Simulation summary

EAM (force field) gives TaW$_3$Mo$_4$ (Pmmm, #47) (+1.5% (100) biaxial strain) a frequency of the lowest Γ-point optical mode (negative values denote imaginary frequencies) of 89.83 cm^-1.

r2SCAN with HSE06 band edges gives tellurium on the tin site in SnTe$_3$O$_8$ (Ia$\bar{3}$, #206) (remark: further charges may be stable) a (0/2+) defect level above the top of the valence band of 2.33 eV and a (0/2+) defect level below the bottom of the conduction band of 2.32 eV.

HSE06 hybrid DFT predicts that the Ca 2p3/2 XPS peak of dicalcium ruthenate (Pbca, #61) has a binding energy E$_B$ (E$_{VBM}$ = 0) of 343.83 eV.

r2SCAN+rVV10 shifted to the HSE06 gap predicts that RbIn$_2$PuI$_6$ (R3, #146) has an index of refraction at 589 nm for light polarized perpendicular to the c-axis of 2.31 and a RI at 589 nm (along c) of 2.16.